DFT results

NaLiUF$_{6}$ in P4$_{2}$nm, No. 102 by r2SCAN+U -> calculated least direct gap 2.25 eV, calculated band gap with spin-orbit coupling 1.93 eV